Computed values

LiH2I [P21/m] was studied in rVV10, where its lowest optical phonon frequency at Γ (imaginary shown as negative) equals -114.5 cm^-1. Within SevenNet-l3i5 (machine-learned potential), tetragonal Ir3SrTi2 [No. 123] is found to have a lowest optical phonon frequency at Γ (imaginary shown as negative) of 42.77 cm^-1. Within r²SCAN, tetragonal AuNi2Pt3 [No. 123] (pressurized to 7.5 GPa) (remark: doubtful) is found to have a lowest optical phonon frequency at Γ (imaginary shown as negative) of 60.71 cm^-1. Within CHGNet 0.3.0 (machine-learned potential), hexagonal HgLaMg2P3 [No. 194] (+2.4% uniaxial strain parallel to [11-20]) is found to have a lowest optical phonon frequency at Γ (imaginary shown as negative) of 17.71 cm^-1. Hf4Mn [I4/m] was studied in r²SCAN, where its lowest optical phonon frequency at Γ (imaginary shown as negative) equals 40.10 cm^-1. Within HSE, Ti2InC [P63/mmc] (-2.25% uniaxial strain along [0001], other dimensions held) is found to have a lowest optical phonon frequency at Γ (imaginary shown as negative) of 73.81 cm^-1. tetragonal PdTi2Zr [No. 123] was studied in PET-OMAD-S (machine-learned potential), where its lowest optical phonon frequency at Γ (imaginary shown as negative) equals 118.0 cm^-1. antiperovskite Ca3SnO [Pm-3m] (+2.25% biaxial strain in the (110) plane) was studied in GGA-PBEsol, where its lowest optical phonon frequency at Γ (imaginary shown as negative) equals 83.81 cm^-1. Cd6S5Se [P3m1] was studied in PET-MAD-S 1.6 (machine-learned potential), where its lowest optical phonon frequency at Γ (imaginary shown as negative) equals 22.23 cm^-1, its isotropic average of the lattice thermal conductivity tensor at 300 K equals 5.588 W/m·K, its in-plane (⊥ c) lattice thermal conductivity at 300 K equals 5.777 W/m·K, its lattice thermal conductivity in the c direction at 300 K equals 5.209 W/m·K and its average κL at 300 K (isotopically pure) equals 5.767 W/m·K. IrN2 [P21/c] (+1.5% uniaxial strain along [100], other dimensions held) was studied in r²SCAN, where its lowest optical phonon frequency at Γ (imaginary shown as negative) equals 172.6 cm^-1. Within GGA-PBEsol, monoclinic Cs2H5Na3 [No. 12] is found to have a lowest optical phonon frequency at Γ (imaginary shown as negative) of 49.69 cm^-1, an orientationally averaged electronic relative permittivity εr,∞ of 3.442 and an orientationally averaged refractive index in the long-wavelength limit of 1.855. orthorhombic NbPt [No. 38] was studied in r²SCAN, where its lowest optical phonon frequency at Γ (imaginary shown as negative) equals 76.76 cm^-1. Within GGA-PBEsol, monoclinic Mn3NaO6 [No. 12] is found to have a lowest optical phonon frequency at Γ (imaginary shown as negative) of 106.2 cm^-1. Be2SnSiAs4 [I-4] (+1.6% biaxial strain in the (110) plane) was studied in GGA-PBEsol, where its lowest optical phonon frequency at Γ (imaginary shown as negative) equals 92.21 cm^-1. orthorhombic Co4Ni [No. 71] ((100) in-plane biaxial strain of +2.4%) was studied in GGA-PBEsol, where its lowest optical phonon frequency at Γ (imaginary shown as negative) equals 115.8 cm^-1. Al2ZrN2 [R-3m] was studied in rVV10, where its lowest optical phonon frequency at Γ (imaginary shown as negative) equals 160.1 cm^-1. Within GGA-PBEsol, trigonal Fe5Pb [No. 164] is found to have a lowest optical phonon frequency at Γ (imaginary shown as negative) of 123.9 cm^-1. Within r²SCAN, cubic CaCoH6Na [No. 216] is found to have a lowest optical phonon frequency at Γ (imaginary shown as negative) of 191.4 cm^-1, an orientationally averaged electronic relative permittivity εr,∞ of 3.691, an orientationally averaged refractive index in the long-wavelength limit of 1.921 and a birefringence (ne − no) of 0.000. ScBiSbInO6 [R3] (at 6 GPa) was studied in GGA-PBEsol, where its lowest optical phonon frequency at Γ (imaginary shown as negative) equals 93.53 cm^-1, its orientationally averaged electronic relative permittivity εr,∞ equals 6.149, its orientationally averaged refractive index in the long-wavelength limit equals 2.480 and its birefringence (ne − no) equals -0.123. Within GGA-PBEsol, cubic AuHfLi2 [No. 216] (same cell size and shape as HfAuZn2) is found to have a lowest optical phonon frequency at Γ (imaginary shown as negative) of 125.9 cm^-1. Within SG4, Sr2ThCu2S5 [C2/m] is found to have a lowest optical phonon frequency at Γ (imaginary shown as negative) of 58.74 cm^-1. Within GGA-PBEsol, tetragonal Al4GaN5 [No. 87] is found to have a lowest optical phonon frequency at Γ (imaginary shown as negative) of 236.2 cm^-1, an orientationally averaged electronic relative permittivity εr,∞ of 5.612, an orientationally averaged refractive index in the long-wavelength limit of 2.369 and a birefringence (ne − no) of 0.014. Within HSE, monoclinic Br3Cd [No. 5] is found to have a lowest optical phonon frequency at Γ (imaginary shown as negative) of 18.32 cm^-1. Within MACE-MPA-0 (machine-learned potential), A15 Ta3Au [Pm-3n] is found to have a lowest optical phonon frequency at Γ (imaginary shown as negative) of 52.90 cm^-1.